Calculated properties

Task: estimate the r2SCAN+rVV10 result for CdB3O3(OH)5·H2O (space group #2).
Answer: E_f -1.71 eV/atom

Q: What does r²SCAN give for PbHg2Zn2Se5 (space group #119)?
A: The E_f is -0.49 eV/atom.

Q: What does r²SCAN give for CaPt5Si3 (space group #63)?
A: The E_f is -0.85 eV/atom.

Task: estimate the r2SCAN-L result for wurtzite-derived Zn2PN3.
Answer: E_f -0.44 eV/atom